First-principles data

compound; functional; interface dipole Δ [eV]
P42/nmc HfO2(001) on R-3m BaNiF6(10-10); r2SCAN+rVV10; 0.506